{"formula": "lutetium bismuth oxide LuBi3O6", "sg": "R-3", "xc": "r2SCANh", "calculated VBM–CBM gap [eV]": 3.48}
{"formula": "zirconium disilicide/silicon(001) interface, with segregated N", "xc": "r²SCAN", "interface energy E_int [J/m^2]": 0.78}
{"formula": "ordered Ba0.5Ca0.5O2", "sg": "Cmmm", "case": "superlattice with a 1 + 1 repeat", "xc": "PBEsol", "E_f [eV per atom]": -1.83}
{"formula": "sodium silver rhodium chloride NaAgRhCl6", "sg": "P-31c", "xc": "r²SCAN", "plasma frequency ωp [eV]": 0.84, "rms Fermi velocity ⟨v_F²⟩^(1/2) [×10⁵ m/s]": 1.20, "ρ0λ product [×10⁻¹⁶ Ω m²]": 89.9, "lowest plasma frequency ωp [eV]": 0.76, "maximum plasma energy ħω_p [eV]": 0.98, "best-axis ρλ [×10⁻¹⁶ Ω m²]": 67.3}
{"formula": "CdSiAsP", "sg": "Cc", "case": "CB electrons", "xc": "r2SCAN with spin–orbit coupling", "Seebeck coefficient S at T = 600 K and doping concentration 1e+18 cm⁻³ [μV K⁻¹]": -482, "Seebeck coefficient S at T = 600 K and doping concentration 1e+19 cm⁻³ [μV K⁻¹]": -291, "Seebeck coefficient S at T = 600 K and doping concentration 1e+20 cm⁻³ [μV K⁻¹]": -153, "Seebeck coefficient S at T = 600 K and doping concentration 1e+21 cm⁻³ [μV K⁻¹]": -86}
{"formula": "lithium zinc aluminum selenide LiZn2AlSe4", "sg": "I-42m", "case": "(101) surface plane", "xc": "r²SCAN", "γ_surf [J/m^2]": 0.51}
{"formula": "barium calcium aluminum phosphide Ba2CaAl2P4", "sg": "C2/m", "case": "point defect C_P, 4i site, fractional coordinates 0.21, 0, 0.17, growth regime where this defect forms most readily", "xc": "r2SCAN+rVV10 with HSE06 band edges", "defect formation energy at the valence band maximum (q = 0) [eV]": 2.39, "defect formation energy at the valence band maximum (q = -1) [eV]": 2.43}
{"formula": "magnesium gallium rhodium oxide MgGaRhO4", "sg": "P4_122", "xc": "r2SCAN shifted to the HSE06 gap", "E_onset (direct absorption, α = 1/μm) [eV]": 3.96, "calculated absorption threshold measured from the band-gap energy [eV]": 0.23, "E_onset (direct absorption, α = 10/μm) [eV]": 4.40, "direct absorption coefficient at 589 nm [per μm]": 0.00, "limiting efficiency of a 0.5-micrometre-thick solar cell based on the direct absorption spectrum [%]": 0.1}
{"formula": "Pu2Mo3Si4", "sg": "P21/c", "xc": "r²SCAN", "net magnetization [T]": 0.73, "spin polarization at EF [%]": 47}
{"formula": "perovskite FeSrO3", "case": "(110) surface plane, terminated by half a layer of O, with SrFeO beneath", "xc": "r²SCAN", "sphere-integrated magnetic moment of the topmost iron atoms [μB]": 2.81}
{"formula": "CaLa2Zn", "sg": "P4mm", "case": "(110) surface, 5.2 Å film", "xc": "r2SCAN+SOC", "DOS near EF (about ±0.2 eV) [states/eV per atom]": 1.171}
{"formula": "lutetium thallium indium chloride LuTl2InCl6", "sg": "R3", "case": "fixed ScTl2InCl6 cell", "xc": "DD-PBE0", "calculated direct band gap [eV]": 4.769}